triclinic C22H26F6N6O8PtS2 in P-1
functional: r2SCAN+rVV10
average QTAIM charge of N: -1.09 e
average QTAIM charge of H: 0.17 e
average QTAIM charge of Pt: 0.92 e
average QTAIM charge of C: 0.38 e
average QTAIM charge of O: -1.26 e
average QTAIM charge of S: 3.51 e

rhombohedral AgNO3 in R3c
functional: r2SCAN
average QTAIM charge of Ag: 0.80 e
average QTAIM charge of N: 0.88 e
average QTAIM charge of O: -0.56 e

monoclinic PrTmS3 in P21/m
functional: r2SCAN
average QTAIM charge of Pr: 1.97 e
average QTAIM charge of Tm: 1.98 e
average QTAIM charge of S: -1.32 e

tetragonal MgZr5Zn4 in P4/mmm
functional: r2SCAN
average QTAIM charge of Zr: 0.72 e
average QTAIM charge of Zn: -1.16 e

triclinic CuIn2GeO6 in P1
functional: r2SCAN+U
average QTAIM charge of Cu: 1.24 e
average QTAIM charge of In: 1.98 e
average QTAIM charge of Ge: 2.50 e
average QTAIM charge of O: -1.28 e

monoclinic BaAg2GeSeS3 in Cm
functional: r2SCAN+rVV10
average QTAIM charge of Ag: 0.38 e
average QTAIM charge of Ba: 1.51 e
average QTAIM charge of Ge: 1.34 e
average QTAIM charge of Se: -0.80 e
average QTAIM charge of S: -0.94 e

Cs2Hg2SnBr4 in I4/mmm
functional: r2SCAN+rVV10
average QTAIM charge of Cs: 0.84 e
average QTAIM charge of Hg: 0.05 e
average QTAIM charge of Sn: 1.03 e
average QTAIM charge of Br: -0.70 e

CoRh2Ir9 in P4/mmm
functional: r2SCAN
average QTAIM charge of Co: 0.62 e
average QTAIM charge of Rh: 0.17 e
average QTAIM charge of Ir: -0.11 e

C21H13ClO in P-1
functional: r2SCAN+rVV10
average QTAIM charge of C: 0.03 e
average QTAIM charge of H: 0.06 e
average QTAIM charge of O: -1.19 e
average QTAIM charge of Cl: -0.27 e

Cu6Fe2SnS8 in P-4m2
functional: r2SCAN
average QTAIM charge of Cu: 0.56 e
average QTAIM charge of Fe: 0.99 e
average QTAIM charge of Sn: 1.54 e
average QTAIM charge of S: -0.86 e

orthorhombic Ba2AuSb3 in Fmmm
functional: r2SCAN+rVV10
average QTAIM charge of Ba: 1.33 e
average QTAIM charge of Au: -0.87 e
average QTAIM charge of Sb: -0.60 e

NaRh6Si4 in P-6m2
functional: r2SCAN
average QTAIM charge of Na: 0.82 e
average QTAIM charge of Rh: -0.68 e
average QTAIM charge of Si: 0.81 e

tetragonal Ti3PdZn4 in P4/mmm
functional: r2SCAN
average QTAIM charge of Ti: 1.10 e
average QTAIM charge of Pd: -0.64 e
average QTAIM charge of Zn: -0.66 e

orthorhombic La3Cu3Ga in Cmcm
functional: r2SCAN
average QTAIM charge of La: 1.15 e
average QTAIM charge of Cu: -0.86 e
average QTAIM charge of Ga: -0.86 e

monoclinic Mg4Ag2Au3 in C2/m
functional: r2SCAN
average QTAIM charge of Mg: 1.59 e
average QTAIM charge of Ag: -0.80 e
average QTAIM charge of Au: -1.59 e

cubic HfCoNiGa in F-43m
functional: r2SCAN
average QTAIM charge of Hf: 1.50 e
average QTAIM charge of Co: -0.59 e
average QTAIM charge of Ni: -0.79 e
average QTAIM charge of Ga: -0.11 e

orthorhombic MnPt3 in Cmmm
functional: r2SCAN
average QTAIM charge of Mn: 1.04 e
average QTAIM charge of Pt: -0.35 e

cubic NiCuP in F-43m
functional: r2SCAN
average QTAIM charge of Ni: 0.22 e
average QTAIM charge of Cu: 0.33 e
average QTAIM charge of P: -0.55 e

CoPtS4 in C2/m
functional: r2SCAN+rVV10
average QTAIM charge of Co: 0.78 e
average QTAIM charge of Pt: 0.50 e
average QTAIM charge of S: -0.32 e

tetragonal Cs2PtI4Br2 in I4/mmm
functional: r2SCAN+rVV10
average QTAIM charge of Cs: 0.83 e
average QTAIM charge of Pt: 0.33 e
average QTAIM charge of I: -0.28 e
average QTAIM charge of Br: -0.43 e

tetragonal La2Pd4AgSb3 in P-4m2
functional: r2SCAN
average QTAIM charge of La: 1.63 e
average QTAIM charge of Pd: -0.67 e
average QTAIM charge of Ag: -0.13 e
average QTAIM charge of Sb: -0.15 e

tetragonal RuBiAsO in P4/nmm
functional: r2SCAN
average QTAIM charge of Ru: -0.12 e
average QTAIM charge of Bi: 1.69 e
average QTAIM charge of As: -0.33 e
average QTAIM charge of O: -1.24 e

6H-perovskite Ba3CeRu2O9
functional: r2SCAN
average QTAIM charge of Ba: 1.61 e
average QTAIM charge of Ce: 2.27 e
average QTAIM charge of Ru: 1.78 e
average QTAIM charge of O: -1.18 e

tetragonal Yb(NH2)2 in I41/amd
functional: r2SCAN
average QTAIM charge of Yb: 1.65 e
average QTAIM charge of N: -1.41 e
average QTAIM charge of H: 0.29 e